Simulation summary

Crystal & Space group & Theory & Result \\
\hline
barium europium zinc oxide BaEu$_{2}$ZnO$_{5}$ & Pnma, No. 62 & HSE06 & computed least direct gap 2.96 eV \\
intermetallic NiCu$_{7}$Zn$_{4}$ & P$\bar{1}$, No. 2 & r²SCAN & energy of formation -0.07 eV/atom \\